Simulation summary

1. orthorhombic La1 Pd1 (Pnma): r2SCAN net spin moment 0.0 μB per atom
2. trigonal Al3 Cd1 P3 Se1 (P3m1): r2SCAN+rVV10 net spin moment 0.0 μB per atom
3. cubic Pt1 Te1 Ti6 (Pm-3): r2SCAN net spin moment 0.0 μB per atom
4. hexagonal Pd1 Tl1 (P63/mmc): r2SCAN net spin moment 0.0 μB per atom
5. hexagonal Cs1 I3 Ti1 (P63/mmc): r2SCAN net spin moment 0.0 μB per atom
6. Zr2NbCu (P4/mmm): r2SCAN net spin moment 0.0 μB per atom
7. Cs2NaTiF6 (R-3m): PBE net spin moment 0.1 μB per atom
8. tetragonal Cu2 K1 S2 (I4/mmm): PBEsol net spin moment 0.0 μB per atom
9. CuPt-ordered In2SbAs (R3m): r2SCAN+rVV10 net spin moment 0.0 μB per atom
10. orthorhombic Hf2 N4 Ti1 (Imma): r2SCAN net spin moment 0.0 μB per atom
11. orthorhombic B1 Cs1 K2 O3 (Pmmn): r2SCAN net spin moment 0.0 μB per atom
12. orthorhombic Ir3 Si4 V9 (Pmm2): r2SCAN net spin moment 0.0 μB per atom